When Ag2BeSnTe4 (space group I-4) is calculated with r2SCAN+rVV10, the conventional cell volume is 476.6 Å³ and the number of formula units Z is 2.
We ran PET-OMat-S (machine-learned potential) on VPt3Zn2 (space group P4/mmm) and found that its volume of the conventional unit cell is 87.19 Å³, its number of atoms in the cell is 6 and its volume per atom is 14.53 Å³.
We ran DFT (PBEsol) on Sc4HfN5 (space group I4/m) and found that its cell volume V (Z = 2) is 223.0 Å³ and its volume per atom is 11.15 Å³.
We ran WC on BaSrTiVO6 (space group Pmmm) and found that its cell volume is 119.3 Å³ and its number of formula units Z is 1.
We ran r2SCAN meta-GGA on LuTi2B6 (space group P6/mmm) and found that its unit-cell volume is 83.70 Å³ and its number of formula units Z is 1.
When stannite Cu2CdSnS4 (space group I-42m) is calculated with DFT (PBEsol), the volume of the conventional unit cell (Z = 2) is 331.1 Å³.
When Sr2TeI2 (space group P-3m1) is calculated with optB88-vdW, the cell volume V (5 atoms) is 210.8 Å³.
When SrEr2Se4 (space group P2/m) is calculated with r2SCAN+rVV10, the cell volume V is 204.2 Å³ and the number of atoms in the cell is 7.
We ran SCAN on wurtzite InAs (space group P63mc) and found that its conventional cell volume is 112.8 Å³ and its number of formula units Z is 2.
When Cs2FeGaS4 (space group C2) is calculated with DFT-LDA, the cell volume V (Z = 2) is 437.5 Å³.
When MnFeGaAs (space group P21) is calculated with SevenNet-0 (machine-learned potential), the unit-cell volume is 106.5 Å³, the number of formula units Z is 2 and the volume per atom is 13.32 Å³.
When Al2Ga2P3As (space group Pm) is calculated with MACE-MPA-0 (machine-learned potential), the cell volume V is 172.5 Å³ and the number of atoms in the cell is 8.